Calculations on NbNiC [P4/nmm] with PBEsol yield a shear modulus μ of 134 GPa and a Young's modulus of elasticity of 341 GPa.
With r2SCAN shifted to the HSE06 gap, we obtain for scandium zirconate [#2] an E_onset (direct absorption, α = 1/μm) of 5.91 eV, a calculated absorption onset energy minus bandgap of 0.09 eV, an E_onset (direct absorption, α = 10/μm) of 6.20 eV, an optical absorption coefficient for vertical transitions at a wavelength of 589 nm of 0.00 per μm and an ideal solar cell efficiency for a 0.5 μm thick absorber with direct absorption only of 0.0 %.